First-principles data

When Mg substituting for Ni in Ni2In3 [P-3m1] (1 in 12) is calculated with optPBE-vdW, the substitution energy is 0.64 eV.